Q: What does r2SCAN give for Gd₃CdAlS₇ (space group P6₃, No. 173) (remark: the magnetic order is undecided)?
A: The maximum local magnetic moment is 6.98 μB, the Js is 0.00 T and the energy of the lowest non-ferromagnetic order relative to the ferromagnetic state is -1 meV per magnetic atom.